Calculated properties

Formula & Space group & System & experiment & Method & Remark & Result \\
\hline
MgPt$_3$O$_6$ & Cmmm & vacancy on the O sublattice, 8p site at (0.21, 0.37, 0), in equilibrium with the host's decomposition products & - & r2SCAN with HSE06 band edges & - & formation energy at the VBM for charge state 0 1.31 eV; formation energy at the VBM for charge state -1 1.85 eV \\
Ti$_4$CN & P2/m & - & - & DFT-r2SCAN & - & magnetization M 0.2 μB/atom \\
cubic ZrRh$_3$(111) covered by hexagonal TaS$_2$(0001) & - & - & - & r2SCAN+rVV10 & - & work of separation 2.78 J/m²; minimum interfacial distance 2.37 Å; V$_{CPD}$ 1.51 eV \\
PdPt7Si2 & I4/mmm & - & - & DFT-r2SCAN & - & 4d orbital population per Pd atom (occupied states) 9.2; centroid of the occupied Pd 4d PDOS (E$_F$ = 0) -2.57 eV; 5d orbital population per Pt atom (occupied states) 9.0; centroid of the occupied Pt 5d PDOS (E$_F$ = 0) -3.60 eV; 3p orbital population per Si atom (occupied states) 2.7; centroid of the occupied Si 3p PDOS (E$_F$ = 0) -5.65 eV \\
Ni$_{15}$CuSn$_4$ & P4/mmm & - & - & DFT-r2SCAN & - & minimum nickel–copper bond distance d$_{min}$ 2.45 Å; nearest-neighbour spacing d(Ni–Ni) 2.45 Å; minimum nickel–tin bond distance d$_{min}$ 2.60 Å \\
YAlF$_6$ & Fm-3m & - & - & DFT-HSE06 & doubtful & harmonic average of the effective mass of holes over crystal directions 3.752 m_e \\
zinc-blende InP & F-43m & P on In's site next to S on P's site & - & DFT-HSE06 & - & binding energy E$_b$ (Fermi energy at the valence band edge, energy released on pairing) -1.06 eV; binding energy E$_b$ (Fermi energy at mid-gap, energy released on pairing) 0.30 eV; binding energy E$_b$ (Fermi energy at the conduction band edge, energy released on pairing) 1.02 eV; binding energy E$_b$ (neutral defects, energy released on pairing) 1.02 eV \\
Tl$_4$PaNp$_3$O$_{12}$ & C2/m & - & - & DFT-r2SCAN & - & average volume per atom 16 Å³/atom \\
β-Mg$_2$SiO$_4$ & - & hole carriers & - & HSE06+SOC & - & Seebeck coefficient α for a doping density of 1e+18/cm³ at room temperature 707 μV K⁻¹; Seebeck coefficient α for a doping density of 1e+19/cm³ at room temperature 509 μV K⁻¹; Seebeck coefficient α for a doping density of 1e+20/cm³ at room temperature 308 μV K⁻¹; Seebeck coefficient α for a doping density of 1e+21/cm³ at room temperature 93 μV K⁻¹ \\
C$_2$H$_7$N$_7$O & P2$_1$/c & - & - & r2SCAN+rVV10 & - & 2p orbital population per C atom (occupied states) 1.8; VBM-referenced center of mass of the occupied C 2p partial DOS -6.40 eV; 1s orbital population per H atom (occupied states) 0.5; VBM-referenced center of mass of the occupied H 1s partial DOS -7.87 eV; 2p orbital population per O atom (occupied states) 4.8; VBM-referenced center of mass of the occupied O 2p partial DOS -3.08 eV \\
C9H15CoNO7P2 & Cc & - & - & r2SCAN+rVV10 & - & stiffness coefficient c$_{46}$ -3.8 GPa \\
Pu & P2$_1$/m & - & Pu (γ, orthorhombic, Fddd): band gap = 0 eV (metallic, no gap) & DFT-PBEsol & doubtful & theoretical E$_g$ 0.0 eV \\